First-principles data

[PBEsol] pyrochlore In2Ge2O7, (111) in-plane biaxial strain of +1.5%, no out-of-plane cell relaxation: total energy per atom referenced to zero strain = 6.178 meV per atom, ⟨σ_∥⟩ (tension positive) = 6.470 GPa